First-principles data

Ca1 In2 (R-3m) was studied in RPA@r2SCAN, where its formation energy equals -0.21 eV atom⁻¹.
Within r2SCAN, F8 Rb3 Re1 (P6$_3$mc) is found to have a formation energy of -2.79 eV atom⁻¹.
Am3 Cr4 La1 O12 (Pm) was studied in r2SCAN+U, where its formation energy equals -2.97 eV atom⁻¹.
O8 V3 Zn2 (C2/m) was studied in r2SCAN+U, where its formation energy equals -2.20 eV atom⁻¹.
Ba1 Ca1 Si2 Zn2 (P-3m1) was studied in HSE06, where its formation energy equals -0.44 eV atom⁻¹.
Co1 Cr1 Mn1 Si1 (F-43m) was studied in r2SCAN, where its formation energy equals -0.34 eV atom⁻¹.
Ca2 Cu1 In1 S4 (I-42m) was studied in LDA (remark: doubtful: it includes the strain energy of another functional's geometry), where its formation energy equals -1.22 eV atom⁻¹.
Cu2 Ga1 La2 (Immm) was studied in r2SCAN, where its formation energy equals -0.34 eV atom⁻¹.
Ti3MoGe2 (P-3m1) was studied in revTPSS (remark: doubtful: it includes the strain energy of another functional's geometry), where its formation energy equals -0.61 eV atom⁻¹.
Ga1 Mn2 Ni5 (I4/mmm) was studied in r2SCAN, where its formation energy equals -0.26 eV atom⁻¹.
Within r2SCAN, CuGa3O6 (Pna21) is found to have a formation energy of -1.68 eV atom⁻¹.
Rh1 Si3 Tb2 (P6$_3$/mmc) was studied in r2SCAN, where its formation energy equals -1.02 eV atom⁻¹.